DFT results

Co6IrPt in P-6m2 / r2SCAN / N(EF) with SOC 0.78 per eV per atom / cohesive energy Ec including the spin-orbit interaction 4.95 eV per atom